DFT results

r2SCAN predicts that SrMn5As3 (space group Cmcm) has a Vzz(Sr) of -2.19 ×10²¹ V/m², a ηQ(Sr) of 0.80, a magnitude of CQ(Sr) of 16.1 MHz and a highest Sr NQR frequency of 2.55 MHz.
PBE0 gives the vacancy-nitrogen pair (V_Al–N_O) in θ-Al₂O₃ (remark: N_O–v_Al(+4) may not be converged; N_O–v_Al can rearrange into a lower defect) a trap level Et − Ev (4+/3+) of 0.84 eV.
PET-MAD-S 1.6 (machine-learned potential) predicts that HfZr₃Si₈ (space group P1̄) has a modulus of rigidity (Hill average) of 93.64 GPa, a Hill-averaged Young's modulus of 224.7 GPa, a largest normal-mode wavenumber at the simulation cell's Brillouin-zone center of 445.2 cm⁻¹, an energy difference ΔE with respect to the Cm ordered configuration of 0.044 meV/atom, a Poisson's ratio (Hill) of 0.200 and a longitudinal sound speed in the polycrystalline material of 6.646 km/s.
r2SCAN gives the ScB₂/SiGe(110) interface an interface energy of 1.00 J/m².
r2SCAN+U predicts that Sr₃CaMnTi₃O₁₂ (space group Pma2) has an electron effective mass me* along the a direction of 0.26 m_0, an electron effective mass me* along the c direction of 2.9 m_0 and a me*[010] of 3.2 m_0.
r2SCAN predicts that Li₂GeMoN₄ (space group I4̄) (biaxially strained by +2% in the (001) plane) (remark: without LO-TO splitting) has a highest phonon wavenumber at q = 0 (without LO–TO splitting) of 925 cm⁻¹.
r2SCAN predicts that SrGa₂O₄ (space group I4̄2d) has a ΔEf of -2.4 eV/atom.
r2SCAN+rVV10 with HSE06 band edges predicts that a cadmium interstitial in MgCd₃Te₄ (space group Amm2) (remark: further charges may be stable) has a trap level Et − Ev (+/0) of 1.60 eV and a trap depth Ec − Et (+/0) of 0.31 eV.
r2SCAN+rVV10 gives Nb₅S₂ (space group I4/mmm) a hyperbolic bandwidth of 0.00 eV and a ⟨ε2^inter⟩ (800–2500 nm) of 48.
r2SCAN predicts that CoS (space group P4/m) has a max. atomic-sphere spin moment ms of 2.05 Bohr magnetons and an altermagnetic stabilisation energy, min E_other − min EAM of -27 meV per magnetic atom.
HSE06 gives Cu₂Mo(NH₃)₄(CN)₈ (space group Fdd2) a maximum absolute local magnetic moment on Cu (atomic-sphere integration) of 0.74 Bohr magnetons.
r2SCAN predicts that Ni7PtAs2 (space group I4/mmm) has a single-crystal elastic constant C11 of 223 GPa, a single-crystal elastic constant C12 of 168 GPa, a single-crystal elastic constant C13 of 166 GPa, a single-crystal elastic constant C33 of 227 GPa, a single-crystal elastic constant C44 of 82.2 GPa and a single-crystal elastic constant C66 of 85.5 GPa.